Simulation summary

PbO [Pnma], holes; HSE06 + SOC; maximum PF/τ at 300 K with a Seebeck coefficient of at least 100 μV/K in magnitude: 6.3 ×10¹⁰ W/(m K² s)